Simulation summary

[r²SCAN] hafnium manganese platinum antimonide (HfMn₂Pt₃Sb₃) (Imm2): volume of the conventional unit cell = 373.5 Å³, number of atoms in the cell = 18
[r²SCAN+rVV10] IrIBr2 (C2): volume of the conventional unit cell = 460.5 Å³, number of formula units Z = 4, volume per atom = 28.78 Å³
[r²SCAN] Na₂YSbTe₄ (P2/m): volume of the conventional unit cell (Z = 1) = 254.8 Å³
[TM] CaB2GeO6 (R-3): volume of the conventional unit cell (hexagonal axes) = 302.6 Å³, number of formula units Z = 3
[HSE06+D3(BJ)] strontium potassium thallium oxide (Sr₂KTl₃O₄) (Cm): volume of the conventional unit cell (20 atoms) = 396.4 Å³, volume per atom = 19.82 Å³
[HSE06] calcium chromium oxide (Ca₃CrO₄) (Pmmm): volume of the conventional unit cell (8 atoms) = 105.4 Å³, volume per atom = 13.18 Å³
[PET-OMAD-S (machine-learned potential)] Cd2Al8As7PS2 (Pm): volume of the conventional unit cell = 457.9 Å³, number of formula units Z = 1
[r²SCAN] Sr3Sc2O5Se (P4/mmm): volume of the conventional unit cell = 182.6 Å³, number of formula units Z = 1, volume per atom = 16.60 Å³
[WC] Mo-Al compound MoAl₅ (P6₃22): volume of the conventional unit cell (Z = 2) = 182.8 Å³
[BEEF-vdW] Ca-La-Rh-Pd compound CaLaRhPd (C2): volume of the conventional unit cell (Z = 2) = 195.0 Å³
[r²SCAN] titanium platinum carbide (Ti₃PtC) (R-3c): volume of the conventional unit cell (hexagonal axes) = 424.8 Å³, number of formula units Z = 6, volume per atom = 14.16 Å³
[r²SCAN] Ca2Pd6BH (Fm-3m): volume of the conventional unit cell = 584.8 Å³, number of atoms in the cell = 40
[HSE06+D3] sodium antimonide (Na₃Sb) (P6₃/mmc): volume of the conventional unit cell (8 atoms) = 212.5 Å³
[HSE06] ordered Ga₀.₅Al₁.₅O₃ (P-1): volume of the conventional unit cell = 191.8 Å³, number of atoms in the cell = 20
[r²SCAN] titanium gallium silicide (Ti₂GaSi) (Pmc2₁): volume of the conventional unit cell = 124.4 Å³, number of formula units Z = 2
[HSE12s] RbCrSe2 (R3m): volume of the conventional unit cell (hexagonal axes, 12 atoms) = 321.7 Å³
[GGA-PBEsol] CrB4 (Immm): volume of the conventional unit cell = 72.81 Å³, number of atoms in the cell = 10, volume per atom = 7.281 Å³
[PET-MAD-S 1.6 (machine-learned potential)] platinum palladium silicide (PtPdSi₂) (Pmc2₁): volume of the conventional unit cell = 119.5 Å³, number of formula units Z = 2
[HSE06] SrCaIr₂Fe₂Sn₄ (C222) (remark: not the ground state): volume of the conventional unit cell = 446.7 Å³, number of formula units Z = 2, volume per atom = 22.33 Å³
[PET-OMat-S (machine-learned potential)] CaZn₄Se₄Te (Imm2): volume of the conventional unit cell = 539.7 Å³, number of atoms in the cell = 20
[rev-vdW-DF2] N₂OBr (R-3m): volume of the conventional unit cell (hexagonal axes, Z = 6) = 342.6 Å³
[vdW-DF2] TiMo₃Se₂Te₆ (P3m1): volume of the conventional unit cell (Z = 1) = 341.9 Å³
[PET-OMat-S (machine-learned potential)] D03 TaW₃: volume of the conventional unit cell (Z = 4) = 265.3 Å³
[r²SCAN] NaAlSi₂O₆ (P2): volume of the conventional unit cell (Z = 2) = 280.8 Å³